First-principles data

Ga$_2$Cr$_3$V$_3$ [Pmm2] was studied in r²SCAN, where its electron occupation of the 3d subshell per vanadium atom equals 4.0, its occupied V 3d band center relative to the Fermi level equals -1.59 eV, its electron occupation of the 3d subshell per chromium atom equals 5.1, its occupied Cr 3d band center relative to the Fermi level equals -2.13 eV, its electron occupation of the 4s subshell per gallium atom equals 1.2 and its occupied Ga 4s band center relative to the Fermi level equals -7.43 eV.
Within PET-OMat-S (machine-learned potential), Ga$_2$Fe$_3$Si$_4$ [Cmcm] is found to have a G$_H$ of 92.62 GPa, an aggregate Young's modulus Y (VRH) of 234.1 GPa, a Poisson's ratio (Voigt–Reuss–Hill average) of 0.264, a polycrystalline longitudinal sound velocity of 6.862 km s⁻¹, a transverse acoustic velocity v$_T$ in polycrystalline form of 3.886 km s⁻¹ and a Debye temperature from elastic wave velocities of 552.7 K.
Cu$_4$Ni$_3$Co [I4/mmm] (pressure: 15 GPa) was studied in GGA-PBEsol, where its length of lattice vector a equals 3.415 Å, its lattice constant c equals 13.93 Å, its mass density equals 10.00 g/cm3, its ⟨d$_{NN}$⟩ equals 2.415 Å and its average Co-site bond length (12 nearest neighbors) equals 2.435 Å.
ordered Sr$_{0.8}$Ca$_{0.2}$Mg [P4/mmm] was studied in r²SCAN, where its shortest Ca–Mg bond length equals 3.45 Å and its shortest Sr–Mg bond length equals 3.62 Å.